First-principles data

With DFT-r2SCAN, we obtain for SrFeCoSi2 (I-4m2) a spectral position of the reflectivity minimum of 440 nm and a dip reflectance of 37 %. Calculations on CaYPd4Ga2 (P-6m2, hexagonal) with DFT-r2SCAN yield a spectral position of the reflectivity minimum of 400 nm and a dip reflectance of 37 %.